{"compound": "CaF₆InMo", "space_group": "P3̄1c", "method": "r2SCAN+U", "highest phonon frequency ω_max [cm-1]": 503, "highest LO phonon frequency at Γ [cm-1]": 503}
{"compound": "GaTi₂V", "space_group": "P4/mmm", "method": "r2SCAN meta-GGA", "V NQCC (absolute value) [MHz]": 4.09, "highest NQR transition frequency for V [MHz]": 0.877, "principal EFG component V_zz at the Ga site [×10²¹ V/m²]": -3.66, "η of the EFG at Ga": 0.00, "Ga NQCC (absolute value) [MHz]": 15.1, "highest NQR transition frequency for Ga [MHz]": 7.56}
{"compound": "Si₄TaZr", "space_group": "Cm", "method": "GGA-PBEsol", "N(E) within ~0.2 eV of E_F [states/eV per atom]": 0.413, "Drude plasma energy ħω_p averaged over directions [eV]": 3.637, "orientationally averaged ρλ figure of merit [10⁻¹⁶ Ω m²]": 19.04}
{"compound": "B2 GaRh", "system": "electron carriers", "method": "HSE06 + SOC", "thermopower at 600 K for a doping level of 1e+18 cm⁻³ [μV K⁻¹]": -6, "thermopower at 600 K for a doping level of 1e+19 cm⁻³ [μV K⁻¹]": -6, "thermopower at 600 K for a doping level of 1e+20 cm⁻³ [μV K⁻¹]": -6, "thermopower at 600 K for a doping level of 1e+21 cm⁻³ [μV K⁻¹]": -6}
{"compound": "BaO₅Ti₂", "space_group": "C2", "method": "r2SCAN meta-GGA", "G-modulus [GPa]": 70, "Young modulus [GPa]": 180}
{"compound": "KF(100)/LaOS(110)", "method": "r2SCAN+rVV10 with HSE06 band edges", "valence-band offset (KF minus LaOS) [eV]": -4.90, "conduction-band offset (KF minus LaOS) [eV]": 0.988}
{"compound": "Ca₂O₅W", "space_group": "C2", "method": "HSE06 hybrid DFT", "calculated bandgap energy [eV]": 5.05}
{"compound": "HfNp₂S₆Tl₂", "space_group": "C2/m", "method": "r2SCAN+rVV10 shifted to the HSE06 gap", "calculated optical absorption onset relative to E_g [eV]": 0.11, "threshold energy for direct absorption of 10 per micrometer [eV]": 2.05}
{"compound": "LiAuF4", "space_group": "C2/c", "system": "Cl on F's site, site 8f at 0.13 0.34 0.18", "method": "r2SCAN with HSE06 band edges", "(+/0) level relative to the valence band maximum [eV]": 1.09, "(+/0) level's depth below the conduction band minimum [eV]": 3.25}
{"compound": "cubic AlN", "space_group": "F4̄3m", "method": "r2SCAN meta-GGA", "dominant Raman mode frequency [cm-1]": 664, "percent of the area under the Raman spectrum due to the strongest band": 100, "average electronic dielectric constant": 4.26, "observed": "electronic permittivity = 4.2 (zinc blende)"}
{"compound": "Y2Si2O7", "space_group": "P21/m", "method": "r2SCAN meta-GGA", "ratio of bulk modulus to shear modulus": 1.96, "longitudinal elastic wave velocity (v_l) [km/s]": 7.27, "shear-wave speed c_s [km/s]": 4.01, "average acoustic velocity [km/s]": 4.47, "Debye temperature (Θ_D) [K]": 565, "glass limit of κ_lat [W/(m K)]": 1.5}
{"compound": "MoNb₂Rh", "space_group": "P4/mmm", "method": "r2SCAN meta-GGA", "reflectivity for light of wavelength 450 nm [%]": 58, "reflectivity for light of wavelength 550 nm [%]": 67, "reflectivity for light of wavelength 633 nm [%]": 70, "reflectivity for light of wavelength 650 nm [%]": 71}
{"compound": "MgZn7O8", "space_group": "P3m1", "system": "holes", "method": "HSE06 + SOC", "thermopower at 600 K for a doping level of 1e+18 cm⁻³ [μV K⁻¹]": 748, "thermopower at 600 K for a doping level of 1e+19 cm⁻³ [μV K⁻¹]": 550, "thermopower at 600 K for a doping level of 1e+20 cm⁻³ [μV K⁻¹]": 354, "thermopower at 600 K for a doping level of 1e+21 cm⁻³ [μV K⁻¹]": 174}
{"compound": "RhSiTi", "space_group": "Pnma", "method": "r2SCAN meta-GGA", "σ_abs/V for a small spherical nanoparticle in water at λ = 400–700 nm [μm²/μm³]": 13, "σ_abs/V for a small spherical nanoparticle in water at λ = 700–1350 nm [μm²/μm³]": 3.7}
{"compound": "GeHfPd₅", "space_group": "P4/mmm", "method": "r2SCAN meta-GGA", "Hf-5d N(E_F) per eV per Hf atom": 0.12, "Pd-4d N(E_F) per eV per Pd atom": 0.11, "Ge-4s N(E_F) per eV per Ge atom": 0.067, "Ge-4p N(E_F) per eV per Ge atom": 0.35}
{"compound": "Ni₂Pd₂Sb₄Zr₃", "space_group": "Pm", "system": "mobile holes (h⁺)", "method": "HSE06 + SOC", "thermopower at 300 K for a doping level of 1e+18 cm⁻³ [μV K⁻¹]": -17, "thermopower at 300 K for a doping level of 1e+19 cm⁻³ [μV K⁻¹]": -16, "thermopower at 300 K for a doping level of 1e+20 cm⁻³ [μV K⁻¹]": -14, "thermopower at 300 K for a doping level of 1e+21 cm⁻³ [μV K⁻¹]": 9}